| Compound | Symmetry | Theory | Result | experiment |
|---|---|---|---|---|
| SiO2 | I-4 | r2SCAN | avg. Bader charge (Si) 3.37 e; avg. Bader charge (O) -1.68 e | - |
| D03 Cu3Sn | - | r2SCAN | E_f 0.09 eV/atom | Cu3Sn (ε): formation enthalpy -30 kJ/mol, or -0.0777 eV/atom |